Within r2SCAN meta-GGA, BaZn2F6 (barium zinc fluoride) [P-31m, trigonal] is found to have a unit-cell volume (9 atoms) of 139.0 Å³.

TaVCo2 intermetallic [P21/m, monoclinic] was studied in DFT (PBEsol), where its conventional cell volume equals 102.0 Å³ and its number of atoms in the cell equals 8.

CI3F3Ge [C2/m, monoclinic] was studied in rVV10, where its unit cell volume (32 atoms) equals 914.1 Å³.

Within SevenNet-l3i5 (machine-learned potential), MoW5 [Cmmm] is found to have a unit cell volume of 193.9 Å³ and a number of atoms in the cell of 12.

KSrNbTcO6 [F-43m] was studied in r2SCAN meta-GGA, where its unit cell volume (40 atoms) equals 503.6 Å³.

Within PET-MAD-S 1.6 (machine-learned potential), Mg2Sc3AlO8 (magnesium scandium aluminum oxide) [R-3m, rhombohedral] is found to have a unit cell volume (hexagonal axes) of 475.4 Å³ and a number of formula units Z of 3.

Li2BiAsS4 [P21] was studied in r2SCAN+D4, where its volume of the conventional unit cell equals 344.6 Å³ and its number of atoms in the cell equals 16.

Ba2CuO4 [I4/mmm] was studied in DFT-LDA, where its conventional cell volume equals 195.5 Å³ and its number of formula units Z equals 2.

V3B4 (vanadium boride) [Immm, orthorhombic] was studied in r2SCAN meta-GGA, where its unit cell volume (Z = 2) equals 118.4 Å³.

PdHfO3 (palladium hafnium oxide) [R-3, rhombohedral] was studied in PET-OMAD-S (machine-learned potential), where its volume of the unit cell (hexagonal axes, Z = 6) equals 366.1 Å³.

Within r2SCAN meta-GGA, YGaO2 (yttrium gallium oxide) [P21/m, monoclinic] is found to have a unit cell volume of 246.7 Å³ and a number of formula units Z of 4.

Within r2SCAN meta-GGA, Cd7S4TeSe2 [Cm, monoclinic] is found to have a unit cell volume (28 atoms) of 772.7 Å³.

Within r2SCAN meta-GGA, Sc2ZrZn intermetallic [Imm2, orthorhombic] is found to have a conventional cell volume of 170.1 Å³ and a number of formula units Z of 2.

ZrCoSn intermetallic [P-62m, hexagonal] was studied in r2SCAN meta-GGA, where its cell volume V (9 atoms) equals 158.8 Å³.

Within DFT (PBEsol), SiSe2 [P6222, hexagonal] is found to have a volume of the conventional unit cell (Z = 3) of 282.5 Å³.

Within DFT-LDA, Ga4PAs2Sb [Pmm2] is found to have a volume of the conventional unit cell of 183.5 Å³ and a number of formula units Z of 1.

MoCu intermetallic [Pmma, orthorhombic] was studied in DFT (PBEsol), where its unit cell volume equals 53.47 Å³ and its number of formula units Z equals 2.

Within r2SCAN meta-GGA, Ac2Pt3Si5 (actinium platinum silicide) [Ibam, orthorhombic] is found to have a unit-cell volume of 760.8 Å³ and a number of formula units Z of 4.

Within r2SCAN meta-GGA, Mn2B2Si [Cmmm, orthorhombic] is found to have a conventional cell volume of 83.49 Å³, a number of formula units Z of 2 and a volume per atom of 8.349 Å³.

CrB-type ZrNi was studied in PET-MAD-S 1.6 (machine-learned potential), where its cell volume V equals 133.0 Å³ and its number of formula units Z equals 4.

NaLi2CrO4 (sodium lithium chromium oxide) [I-42m, tetragonal] was studied in r2SCAN meta-GGA, where its unit cell volume (Z = 2) equals 179.2 Å³.

Within r2SCAN+rVV10, K4FeSe4 (potassium iron selenide) [P42/nmc, tetragonal] is found to have a unit-cell volume (18 atoms) of 566.1 Å³ and a volume per atom of 31.45 Å³.

Within MACE-MPA-0 (machine-learned potential), Fe4Co intermetallic [R-3m, rhombohedral] is found to have a conventional cell volume (hexagonal axes, Z = 3) of 176.8 Å³.

Within DFT (PBEsol), HfMn3Ga8 intermetallic [P3m1, trigonal] is found to have a unit-cell volume of 188.1 Å³, a number of atoms in the cell of 12 and a volume per atom of 15.68 Å³.

Within HSE06 hybrid DFT, K2TiO3 [Cmcm] is found to have a cell volume (24 atoms) of 383.3 Å³.

AlB2-type MoB2 was studied in r2SCAN meta-GGA, where its volume of the conventional unit cell (Z = 1) equals 26.27 Å³.

Within DFT (PBEsol), Mn12Al3Ga intermetallic [Im-3m, cubic] is found to have a unit-cell volume of 370.3 Å³ and a number of formula units Z of 2.

Ir2Te3Se3 [Fdd2, orthorhombic] was studied in r2SCAN+rVV10, where its volume of the unit cell (128 atoms) equals 2944 Å³.

Within SevenNet-l3i5 (machine-learned potential), ZrMoN2 (zirconium molybdenum nitride) [Pmma, orthorhombic] is found to have a unit cell volume of 89.96 Å³ and a number of formula units Z of 2.

Ce3AlN (cerium aluminum nitride) [Pm-3m, cubic] was studied in AM05, where its cell volume V (Z = 1) equals 109.6 Å³.

AgIn2AsSe2 [I-4m2, tetragonal] was studied in r2SCAN meta-GGA, where its cell volume equals 339.0 Å³ and its number of formula units Z equals 2.

Within PET-MAD-S 1.6 (machine-learned potential), PbHg2ZnSe4 (lead mercury zinc selenide) [Pm, monoclinic] is found to have a unit cell volume of 229.8 Å³, a number of formula units Z of 1 and a volume per atom of 28.72 Å³.